Computed values

crystal  symmetry  system  theory  remark  result
Ti₃NbGe₅Si₃  No. 3  Bi substitutional on Ge (Bi_Ge) (next to 4 Ge, 1 Nb, 5 Si and 4 Ti), 1 in 15  optB88-vdW  -  density of electronic states g(E) within roughly 0.4 eV on either side of the Fermi level 0.347 states/eV per atom
BaNiS₃  No. 194  -  DFT-PBEsol  doubtful: the average over energy may be far from the value at the Fermi level itself, and can even change the other way  density of electronic states g(E) within roughly 0.4 eV on either side of the Fermi level 0.511 states/eV per atom
NbMoCu2Al8  P312  neutral Al vacancy (next to 6 Al, 3 Cu and 3 Nb), 36-atom cell  DFT-PBEsol  -  density of electronic states g(E) within roughly 0.4 eV on either side of the Fermi level 0.521 states/eV per atom
TaB2  P-3m1  Mg substituting for Ta, 1 in 18  DFT-r2SCAN  -  density of electronic states g(E) within roughly 0.4 eV on either side of the Fermi level 0.288 states/eV per atom
TiIrGe  No. 190  neutral Ge antisite on the Ir site (Ge_Ir) (10-fold site), 36-atom cell  DFT-r2SCAN  -  density of electronic states g(E) within roughly 0.4 eV on either side of the Fermi level 0.434 states/eV per atom
RuRh₇Pt₄  No. 164  Al substitutional on Pt (Al_Pt) (site 1 of 2), 25% Al  rev-vdW-DF2  -  density of electronic states g(E) within roughly 0.4 eV on either side of the Fermi level 1.212 states/eV per atom
Fe6Pt3PdNi2  P4/mmm  -  DFT-PBEsol  -  density of electronic states g(E) within roughly 0.4 eV on either side of the Fermi level 0.808 states/eV per atom; spin polarisation near the Fermi level -44.18 %; max. atomic spin moment ms 2.876 μB
Ca4GaP  P4/mmm  -  DFT-r2SCAN  -  density of electronic states g(E) within roughly 0.4 eV on either side of the Fermi level 0.398 states/eV per atom
MgCdTe₂  No. 187  4 + 4 superlattice  DFT-r2SCAN  -  density of electronic states g(E) within roughly 0.4 eV on either side of the Fermi level 0.135 states/eV per atom
Ti₃Au  No. 123  -  DFT (LDA)  -  density of electronic states g(E) within roughly 0.4 eV on either side of the Fermi level 1.026 states/eV per atom
MgScPdNi  No. 216  neutral Sc antisite on the Mg site (Sc_Mg), 32-atom cell  GAM  -  density of electronic states g(E) within roughly 0.4 eV on either side of the Fermi level 0.694 states/eV per atom
Ag₂CdSe₄  No. 88  -  optB88-vdW  -  density of electronic states g(E) within roughly 0.4 eV on either side of the Fermi level 0.383 states/eV per atom
V₄MoAl  No. 123  -  WC  -  density of electronic states g(E) within roughly 0.4 eV on either side of the Fermi level 0.987 states/eV per atom
Ti₂Se₃Te  No. 187  +1.2% uniaxial strain along [0001]  HSE06+D3(BJ)  -  density of electronic states g(E) within roughly 0.4 eV on either side of the Fermi level 0.275 states/eV per atom
CoNiSi2  P21  -  LAK  -  density of electronic states g(E) within roughly 0.4 eV on either side of the Fermi level 0.346 states/eV per atom
SrY₂S₃  No. 164  P-3m1 order with 33% unlike pairs  r²SCAN+rVV10  -  density of electronic states g(E) within roughly 0.4 eV on either side of the Fermi level 0.323 states/eV per atom
Sc4Pd2CuIn  R-3m  neutral Sc-on-Cu antisite, 32-atom cell  DFT-HSE06  -  density of electronic states g(E) within roughly 0.4 eV on either side of the Fermi level 0.527 states/eV per atom
Ba₂YPd₃Sb₄  No. 21  -  HISS  -  density of electronic states g(E) within roughly 0.4 eV on either side of the Fermi level 0.297 states/eV per atom
Ti₄Al₃  No. 176  -  DFT-HSE06  -  density of electronic states g(E) within roughly 0.4 eV on either side of the Fermi level 0.411 states/eV per atom
Nb₃B₂  No. 127  Ti substitutional on Nb (Ti_Nb) (6-fold site), 1 in 18  DFT-HSE06  -  density of electronic states g(E) within roughly 0.4 eV on either side of the Fermi level 0.266 states/eV per atom
CrFe₄Rh  No. 216  -  DFT-r2SCAN  -  density of electronic states g(E) within roughly 0.4 eV on either side of the Fermi level 0.935 states/eV per atom; spin polarisation near the Fermi level 40.81 %; max. atomic spin moment ms 3.208 μB
beta-Cr2N  P-31m  Al substituting for Cr, 1 in 18  DFT-r2SCAN  -  density of electronic states g(E) within roughly 0.4 eV on either side of the Fermi level 0.967 states/eV per atom
Ta₃AsP₂  No. 187  Bi substitutional on P (Bi_P), 1 in 8  DFT-HSE06  -  density of electronic states g(E) within roughly 0.4 eV on either side of the Fermi level 0.137 states/eV per atom
NdPt2Si2  I4/mmm  -  DFT (LDA)  -  density of electronic states g(E) within roughly 0.4 eV on either side of the Fermi level 2.241 states/eV per atom; spin polarisation near the Fermi level 70.19 %; max. atomic spin moment ms 3.183 μB
Ru2Rh3CoAl6  I4/mmm  neutral Ru-on-Al antisite (next to 4 Rh and 4 Ru), 24-atom cell  HSE12s  -  density of electronic states g(E) within roughly 0.4 eV on either side of the Fermi level 0.228 states/eV per atom; spin polarisation near the Fermi level -0.02 %; max. atomic spin moment ms 1.968 μB
MgHf₃Pd₄  No. 123  -  BEEF-vdW  -  density of electronic states g(E) within roughly 0.4 eV on either side of the Fermi level 0.852 states/eV per atom
Hf3ZrN3  R3m  B substituting for N (site 3 of 3), 1 in 12  BEEF-vdW  -  density of electronic states g(E) within roughly 0.4 eV on either side of the Fermi level 0.455 states/eV per atom
Ti₂CuAl₃  No. 166  neutral Ti antisite on the Cu site (Ti_Cu), 48-atom cell  DFT-r2SCAN  -  density of electronic states g(E) within roughly 0.4 eV on either side of the Fermi level 0.808 states/eV per atom
MoNbS₄  No. 59  -  HISS  -  density of electronic states g(E) within roughly 0.4 eV on either side of the Fermi level 0.279 states/eV per atom
Ca3Pt4Ga4  I-42m  neutral Ca vacancy (site 2 of 2), 33-atom cell  DFT (LDA)  -  density of electronic states g(E) within roughly 0.4 eV on either side of the Fermi level 0.404 states/eV per atom
Zr4N5  C2/m  neutral N vacancy (6-fold site), 27-atom cell  DFT-r2SCAN  -  density of electronic states g(E) within roughly 0.4 eV on either side of the Fermi level 0.270 states/eV per atom
CaPd6Cu6  C2/m  neutral Pd vacancy (site 2 of 3), 26-atom cell  DFT-PBEsol  -  density of electronic states g(E) within roughly 0.4 eV on either side of the Fermi level 0.387 states/eV per atom